{"formula": "K2LaBiS4", "sg": "P2/m", "xc": "r²SCAN", "⟨dNN⟩ (K site, 6-fold coordination) [angstrom]": 3.227}